DFT results

HSE06+D3 gives As2S3Sb4 (P-3m1) a total magnetic moment of 0.00 μB per formula unit. LDA predicts that Al7Pd16Ta6 (Fm-3m) has a total spin moment of 0.00 μB per formula unit. HSE06 predicts that CuMg3O4 (R-3m) (remark: another spin order may be lower) has a magnetic moment per formula unit of 1.00 μB. r2SCAN gives Na2MgPb (P63/mmc) a magnetic moment of 0.00 μB/formula unit. r2SCAN gives Mn4Ni6PdPt (C2/m) (remark: another spin order may be lower) a total spin moment of 19.16 μB/formula unit. r2SCAN gives Co5Fe3 (I4mm) a net magnetic moment of 17.96 μB/formula unit. PBEsol+SOC predicts that Co3Rh (Pm-3m) has a magnetic moment of 5.46 μB/formula unit. PBE gives NbNi8 (I4/mmm) a net magnetic moment of 1.28 μB/formula unit. PBE predicts that wurtzite FeN (P63mc) has a total spin moment per formula unit of 0.00 μB. r²SCAN+U+rVV10 predicts that Cl8Fr2Mn3 (C2/m) has a total magnetic moment per formula unit of 0.00 μB. r2SCAN gives ScPdBe2 (Fm-3m) a net magnetic moment of 0.00 μB/formula unit. HSE06 gives Mn2S3Sn2Te (Pm) a magnetic moment of 0.00 μB per formula unit. r²SCAN+U gives Li2O12P3V2 (P21/c) a net moment of 3.00 μB/formula unit. r2SCAN predicts that NdNi2Si2 (I4/mmm) (remark: 4f moments left out) has a total spin moment per formula unit of 0.00 μB. r2SCAN predicts that MgGe3O6 (R-3) has a magnetic moment of 0.00 μB per formula unit. r2SCAN gives Zr2NbIn (P4/mmm) a total magnetic moment per formula unit of 0.00 μ_B. r2SCAN gives SrFePdAs2 (I-4m2) a total spin moment of 0.00 μB/formula unit. r2SCAN gives Fe2NiPt3 (Cmmm) a net magnetic moment of 8.80 μB per formula unit. r²SCANh predicts that BaCdP2Sn (R-3m) has a magnetic moment of 0.00 μB/formula unit. r²SCAN+rVV10 gives C2H12B10 (C2/m) a net magnetic moment of 0.00 μB/formula unit. B3LYP gives Mn7SiO12 (I41/acd) a total spin moment of 29.0 μB per formula unit. r²SCAN+rVV10 gives LiTlCu2Cd2In2S8 (Pmm2) a total spin moment of 0.00 μB/formula unit. r²SCAN+rVV10 predicts that GaGeSb (P-3m1) has a net moment per formula unit of 0.00 μB. HSE06 predicts that FeKO3 (R3) has a total spin moment of 0.00 μB per formula unit.